Computed values

Task: estimate the r2SCANh result for NaTaS$_5$ (P2$_1$/c).
Answer: conventional cell volume (Z = 8) 1224 Å³